Computed values

r2SCAN meta-GGA run on ordered Hf0.5Ti0.5C (#166), Va_{C}^× defect finished: formation energy of a vacancy of the most electronegative species = 0.84 eV, net moment change per monovacancy (ΔM_vac) = 0.00 μB